With r²SCAN+rVV10, we obtain for an orthorhombic Nb3B4(101)/rhombohedral InSe(0001) stack (remark: this method failed a lab check: work of separation) a work of separation of 1.35 J/m². Calculations on Ba4PuNb3O12 (space group Im-3m) with r²SCAN+U yield a quadrupole coupling size (Nb) of 115 MHz and a highest NQR line (Nb) of 19.1 MHz. With r²SCAN with HSE06 band edges, we obtain for silver-site strontium (SrAg) in Ag4CdSi2S7 (space group Cc) (Wyckoff 4a (0, 0.1, 0), at the chemical potential limit that most favors the defect) a formation energy with Fermi level at valence band top (charge +1) of 0.03 eV and a formation energy with Fermi level at valence band top (charge -1) of 4.28 eV. With r²SCAN+U+rVV10, we obtain for RbCrCl3 (space group C2/c) a calculated band gap of 1.6 eV. With HSE06, we obtain for Li2SiAs2 (space group Ibam) a calculated band gap of 1.0 eV. Calculations on R-3m KYS2(0001) on I-42d AgInS2(101) with r²SCAN+rVV10 with HSE06 band edges yield a valence offset (film less substrate) of 1.29 eV and a conduction offset (film less substrate) of 3.08 eV. Calculations on Al6As5N (space group P31m) with LDA yield a hole mass (harmonic mean over directions) of 0.306 m_e and an energy of mixing from AlN and AlAs in the P63mc structure of 93.10 meV/atom. With r²SCAN, we obtain for BiCuSF2 (space group Cmcm) a static dielectric constant of 57.